Simulation summary

* Ti4CoNi7 (P2/m): PET-OMat-S (machine-learned potential) unit-cell volume (12 atoms) 149.2 Å³
* VOBr (No. 59): r2SCAN+U+rVV10 unit cell volume 108.2 Å³, number of atoms in the cell 6, volume per atom 18.03 Å³
* BaAg₂SnS₄ (No. 23): PBE0 volume of the conventional unit cell (16 atoms) 409.6 Å³
* La₅IrSe₄ (No. 139): DFT (r2SCAN) cell volume V 566.2 Å³, number of formula units Z 2
* InGaAl2N4 (P-42m): MACE-MPA-0+D3(BJ) (machine-learned potential) volume of the unit cell 94.65 Å³, number of formula units Z 1
* CoAl₆ (No. 15): DFT (r2SCAN) unit cell volume (Z = 4) 411.6 Å³
* HfZrGeTiO₈ (No. 82): DFT (PBE) unit cell volume (24 atoms) 259.2 Å³
* Ti₂MoRuN₄ (No. 187): r2SCAN-L conventional cell volume 80.03 Å³, number of formula units Z 1
* Ba₆Mg₆AsP₅H₆ (No. 157): DFT (r2SCAN) cell volume V (Z = 1) 515.5 Å³, volume per atom 21.48 Å³
* Ag₂BiSbSe₄ (No. 74): DFT (r2SCAN) conventional cell volume 781.0 Å³, number of formula units Z 4
* ZnHfN (No. 7): DFT (r2SCAN) cell volume (78 atoms) 1003 Å³
* Pt₃Au₄Sn₇ (No. 166): r2SCAN+rVV10 cell volume V (hexagonal axes, Z = 3) 903.4 Å³
* NiMoO₄ (No. 148): r2SCAN+U+rVV10 volume of the conventional unit cell (hexagonal axes, 36 atoms) 475.6 Å³
* K3CuI4 (I-43m): r2SCAN+rVV10 volume of the conventional unit cell (Z = 2) 570.7 Å³, volume per atom 35.67 Å³
* CuAl (No. 221): DFT (PBE) conventional cell volume (Z = 1) 26.86 Å³
* YLu₇N₄Bi₄ (No. 121): MACE-MPA-0 (machine-learned potential) cell volume V 712.7 Å³, number of formula units Z 2
* Ca₂La₄Sn₂PN (No. 139): WC unit cell volume 568.5 Å³, number of atoms in the cell 20, volume per atom 28.42 Å³
* CdI2-type HfSe₂: PBE+D3(BJ) cell volume V 72.64 Å³, number of formula units Z 1
* Sn (No. 225): MACE-MPA-0 (machine-learned potential) unit-cell volume (4 atoms) 109.9 Å³
* L10 FeNi (No. 123): AM05 volume of the unit cell 21.36 Å³, number of formula units Z 1
* CsClF₆ (No. 148): SevenNet-0 (machine-learned potential) unit cell volume (hexagonal axes, 24 atoms) 436.5 Å³
* K4NiP2S8 (P-1): DFT (PBEsol) volume of the unit cell (Z = 1) 380.5 Å³
* Ca4Bi2Te (I-42d): r2SCAN+rVV10 unit cell volume (28 atoms) 870.8 Å³
* Ba3Sn2O5S2 (I4/mmm): r2SCAN+rVV10 unit cell volume (24 atoms) 427.0 Å³, volume per atom 17.79 Å³
* Cs₂BaTe₂ (No. 72): r2SCAN+rVV10 cell volume V (Z = 4) 1118 Å³
* NaYGe₂N₄ (No. 82): DFT (LDA) unit-cell volume (Z = 2) 195.5 Å³, volume per atom 12.22 Å³
* KCuBr₂ (No. 63): r2SCAN+rVV10 unit cell volume 438.6 Å³, number of atoms in the cell 16, volume per atom 27.41 Å³
* KLuO₂ (No. 166): SevenNet-l3i5 (machine-learned potential) cell volume (hexagonal axes) 185.5 Å³, number of atoms in the cell 12
* ZrI3 (Pmmn): DFT (PBEsol) cell volume V (Z = 4) 599.2 Å³
* C₁₇H₁₄CoN₂O₄ (No. 2): r2SCAN+rVV10 conventional cell volume (Z = 2) 685.5 Å³, volume per atom 9.020 Å³
* NbNiAs (No. 62): DFT (PBEsol) volume of the unit cell 166.4 Å³, number of formula units Z 4
* TaRh₆B₃ (No. 186): DFT (r2SCAN) unit cell volume 240.0 Å³, number of formula units Z 2